crystal & space group & theory & remark & result \\
\hline
TiNb2Sb & P42/mmc, no. 131 & r²SCAN & - & lattice parameter a 5.253 Å; c 5.263 Å \\
Sr4SbAsO & I4mm & r²SCAN+rVV10 & - & one-dimensional rms displacement of Sr atoms at 298 K 0.110 Å; one-dimensional rms displacement of Sb atoms at 298 K 0.095 Å; one-dimensional rms displacement of As atoms at 298 K 0.100 Å; one-dimensional rms displacement of O atoms at 298 K 0.098 Å \\
C20H20F6O4PS12 & P-1, no. 2 & r²SCAN+rVV10 & - & real part ε1 of the complex permittivity for 633 nm light 3.6; imaginary part of the dielectric function at 633 nm 0.12 \\
Bi3O3(AsO4) & R3m, no. 160 & r²SCAN & signs depend on the cell's orientation & electrooptic constant r33 10.9 pm/V; electrooptic constant r51 6.23 pm/V; electrooptic constant r13 5.74 pm/V; electrooptic constant r22 1.09 pm/V \\